DFT results

Compound & Space group & Functional & Result \\
\hline
Sc$_4$CS$_3$ & I4/mmm, No. 139 & r2SCAN & elastic constant (C11) 268 GPa; elastic constant (C12) 40.4 GPa; elastic constant (C13) 41.6 GPa; elastic constant (C33) 220 GPa; elastic constant (C44) 65.5 GPa; elastic constant (C66) 70.2 GPa \\
SrCo$_4$In$_2$Ge$_4$ & I-42m, No. 121 & r2SCAN & elastic constant (C11) 228 GPa; elastic constant (C12) 42.6 GPa; elastic constant (C13) 81.5 GPa; elastic constant (C33) 212 GPa; elastic constant (C44) 89.4 GPa; elastic constant (C66) 68.1 GPa \\
Ba$_2$Ag$_3$Ga & Imm2, No. 44 & r2SCAN & elastic constant (C11) 64.2 GPa; elastic constant (C12) 22.5 GPa; elastic constant (C13) 40.4 GPa; elastic constant (C22) 42.4 GPa; elastic constant (C23) 26.1 GPa; elastic constant (C33) 63.3 GPa \\
K$_2$CoCr$_4$O$_{14}$·2H$_2$O & P-1, No. 2 & r2SCAN+U & elastic constant (C45) -5.2 GPa; elastic constant (C46) -2.0 GPa; elastic constant (C56) 0.3 GPa \\
Au$_4$InSn$_5$ & Immm, No. 71 & r2SCAN & elastic constant (C11) 92.0 GPa; elastic constant (C12) 57.0 GPa; elastic constant (C13) 52.2 GPa; elastic constant (C22) 76.7 GPa; elastic constant (C23) 51.5 GPa; elastic constant (C33) 107 GPa \\
Mg4CoSn & Immm & r2SCAN & elastic constant (C44) 36.4 GPa; elastic constant (C55) 11.7 GPa; elastic constant (C66) 5.1 GPa \\
C$_5$H$_8$ClN$_3$ & C2/m, No. 12 & r2SCAN+rVV10 & elastic constant (C44) 4.2 GPa; elastic constant (C55) 7.2 GPa; elastic constant (C66) 3.1 GPa; elastic constant (C15) 4.1 GPa; elastic constant (C25) 1.7 GPa; elastic constant (C35) -1.8 GPa \\
C$_{24}$H$_{16}$HgMn$_2$N$_4$S$_6$Sb$_2$ & P-1, No. 2 & r2SCAN+rVV10 & elastic constant (C45) 4.2 GPa; elastic constant (C46) 0.0 GPa; elastic constant (C56) -1.1 GPa \\